Simulation summary

VMo5 (space group No. 65) was studied in DFT (r2SCAN), where its ε′(633 nm) equals -1.2 and its imaginary part of the relative permittivity at 633 nm equals 29.
Within DFT (r2SCAN), Sc4PdInGa2 (space group No. 166) is found to have an ε′(633 nm) of 1.9 and an imaginary part of the relative permittivity at 633 nm of 15.
MgAgGa6 (space group No. 65) was studied in DFT (r2SCAN), where its ε′(633 nm) equals -46 and its imaginary part of the relative permittivity at 633 nm equals 19.
V3Fe (space group No. 223) was studied in DFT (r2SCAN), where its ε′(633 nm) equals -10 and its imaginary part of the relative permittivity at 633 nm equals 35.
RhPdPt (space group No. 156) was studied in DFT (r2SCAN), where its ε′(633 nm) equals -25 and its imaginary part of the relative permittivity at 633 nm equals 24.
Within DFT (r2SCAN), CaPt8P2 (space group No. 12) is found to have an ε′(633 nm) of -4.1 and an imaginary part of the relative permittivity at 633 nm of 20.
CaY2Cu3 (space group No. 123) was studied in DFT (r2SCAN), where its ε′(633 nm) equals -3.3 and its imaginary part of the relative permittivity at 633 nm equals 5.3.
Within r²SCAN+rVV10, Sr2LaSe3 (space group C2/m) is found to have an ε′(633 nm) of 2.3 and an imaginary part of the relative permittivity at 633 nm of 1.3.
Within DFT (r2SCAN), La8Mg2Al (space group No. 12) is found to have an ε′(633 nm) of -12 and an imaginary part of the relative permittivity at 633 nm of 24.
Hf3NbC2As2 (space group P3m1) was studied in DFT (r2SCAN), where its ε′(633 nm) equals 2.4 and its imaginary part of the relative permittivity at 633 nm equals 18.
Ti2Ru3Ge (space group No. 65) was studied in DFT (r2SCAN), where its ε′(633 nm) equals 22 and its imaginary part of the relative permittivity at 633 nm equals 29.
Within DFT (r2SCAN), NiIrSn4 (space group P4/mmm) is found to have an ε′(633 nm) of 2.0 and an imaginary part of the relative permittivity at 633 nm of 20.
Ag2GeAsSe4 (space group No. 1) was studied in DFT (r2SCAN), where its ε′(633 nm) equals 16 and its imaginary part of the relative permittivity at 633 nm equals 11.
Ca2Mg3Cu (space group No. 194) was studied in DFT (r2SCAN), where its ε′(633 nm) equals -16 and its imaginary part of the relative permittivity at 633 nm equals 7.7.
LaScRhSi2 (space group No. 119) was studied in DFT (r2SCAN), where its ε′(633 nm) equals 12 and its imaginary part of the relative permittivity at 633 nm equals 24.
RbCoH3 (space group No. 194) was studied in DFT (r2SCAN), where its ε′(633 nm) equals 2.5 and its imaginary part of the relative permittivity at 633 nm equals 0.70.
Cu7Ag (space group No. 69) was studied in DFT (r2SCAN), where its ε′(633 nm) equals -10 and its imaginary part of the relative permittivity at 633 nm equals 7.7.
Within DFT (r2SCAN), V3SiN (space group Cmcm) is found to have an ε′(633 nm) of -7.1 and an imaginary part of the relative permittivity at 633 nm of 27.
Mg3Ag2Zn2P4 (space group No. 164) was studied in DFT (r2SCAN), where its ε′(633 nm) equals 18 and its imaginary part of the relative permittivity at 633 nm equals 6.2.
SrCa5Bi6 (space group No. 10) was studied in r²SCAN+rVV10, where its ε′(633 nm) equals -1.5 and its imaginary part of the relative permittivity at 633 nm equals 9.0.
Mg2WRh5B2 (space group No. 127) was studied in DFT (r2SCAN), where its ε′(633 nm) equals 4.4 and its imaginary part of the relative permittivity at 633 nm equals 16.
ordered YPd2Ga0.5Al1.5 (space group No. 115) was studied in DFT (r2SCAN), where its ε′(633 nm) equals -11 and its imaginary part of the relative permittivity at 633 nm equals 9.1.
Within DFT (r2SCAN), Sr2Au4Ga3Si (space group No. 115) is found to have an ε′(633 nm) of -11 and an imaginary part of the relative permittivity at 633 nm of 18.
Within DFT (r2SCAN), Y6GeSe3S2 (space group No. 12) is found to have an ε′(633 nm) of 0.40 and an imaginary part of the relative permittivity at 633 nm of 2.8.